DFT results

| Crystal | Space group | Theory | Net moment per formula unit [μB] |
|---|---|---|---|
| cubic FeCo | Pm-3m | DFT-r2SCAN | 4.76 |
| MgIn2Te4 | I-4 | r²SCAN+rVV10 | 0.00 |
| rhombohedral HfTiSn2O6 | R3 | DFT-r2SCAN | 0.00 |
| rhombohedral YFe3 | R-3m | LAK | 6.28 |